bcc Co; DFT (r2SCAN); cell volume V 21.94 Å³; number of atoms in the cell 2; volume per atom 10.97 Å³
SrTiRuO6 [P2]; DFT (r2SCAN); cell volume V 245.0 Å³; number of atoms in the cell 18
Ag1 Cu2 O6 Te1 [C2/c, No. 15]; r2SCAN+U; cell volume V (Z = 4) 542.8 Å³
intermetallic TaLi2 [Cmmm, No. 65]; MACE-MPA-0 (machine-learned potential); cell volume V 205.9 Å³; number of formula units Z 4; volume per atom 17.16 Å³
ordered ZnS0.6Te0.4 [R3m, No. 160]; GAM; cell volume V (hexagonal axes) 743.2 Å³; number of atoms in the cell 30; volume per atom 24.77 Å³
Al3 As5 B2 [Imm2, No. 44]; PBE0; cell volume V (Z = 2) 376.9 Å³; volume per atom 18.85 Å³
intermetallic MgHfPd2 [Fm-3m, No. 225]; DFT (PBEsol); cell volume V (Z = 4) 266.3 Å³
YMoN3 (yttrium molybdenum nitride) [P21/m, No. 11]; hybrid DFT (HSE06); cell volume V (10 atoms) 152.1 Å³